Simulation summary

According to PBEsol, A15 Mo3Os has a conventional cell volume (Z = 2) of 120.7 Å³.
At the SOGGA11 level, tetragonal AgLaCuGa2 (No. 119) shows a conventional cell volume (10 atoms) of 207.7 Å³.
According to PBEsol, gamma-Ti3O5 has a conventional cell volume (32 atoms) of 334.9 Å³.
At the LDA level, tetragonal K2LiScBr6 (No. 87) shows a conventional cell volume (20 atoms) of 536.0 Å³ and a volume per atom of 26.80 Å³.
According to PBEsol, trigonal Cd3Se2Te (No. 156) has a conventional cell volume of 362.1 Å³ and a number of formula units Z of 2.
At the r2SCAN level, trigonal ThAu2As2 (No. 164) shows a conventional cell volume (5 atoms) of 113.8 Å³.
At the r2SCAN level, orthorhombic Mg3Ga8 (No. 71) shows a conventional cell volume (Z = 2) of 427.2 Å³ and a volume per atom of 19.42 Å³.
According to PBEsol, tetragonal CuGa2PS2 (No. 119) has a conventional cell volume of 226.4 Å³ and a number of formula units Z of 2.
According to EAM (force field), rhombohedral Ti (No. 166) has a conventional cell volume (hexagonal axes, 9 atoms) of 161.0 Å³.
According to r2SCAN, orthorhombic Mn5Fe2Ni3 (No. 65) (remark: doubtful: this method may have relaxed the cell to another structure than the given one) has a conventional cell volume (20 atoms) of 254.6 Å³.
According to r2SCAN, monoclinic Be2GeSiN4 (No. 4) has a conventional cell volume of 140.0 Å³ and a number of formula units Z of 2.
At the PBEsol+D3(BJ) level, tetragonal Ga4Pb (No. 87) shows a conventional cell volume of 193.7 Å³ and a number of atoms in the cell of 10.
According to HSE06, HfZrIr2Co2Tl2 (P-4m2) has a conventional cell volume of 136.0 Å³ and a number of formula units Z of 1.
At the r2SCAN level, orthorhombic HfFeP (No. 62) shows a conventional cell volume of 168.6 Å³ and a number of atoms in the cell of 12.
At the PET-OMat-S (machine-learned potential) level, orthorhombic BaInAl3 (No. 22) shows a conventional cell volume of 509.6 Å³ and a number of atoms in the cell of 20.
According to PET-OMat-S (machine-learned potential), orthorhombic WMoSiGe3 (No. 38) has a conventional cell volume of 179.3 Å³, a number of atoms in the cell of 12 and a volume per atom of 14.95 Å³.